V2CrTe4 (Cm, monoclinic) by r²SCAN -> enthalpy of formation -0.56 eV atom⁻¹
HfTl2I4Cl2 (C2/m, monoclinic) by r2SCAN + spin-orbit coupling -> valence-band spin splitting 0.00 meV, VB spin-splitting coefficient α 0.00 eV Å, CB spin splitting 0.00 meV, spin-splitting coefficient αCB 0.00 eV Å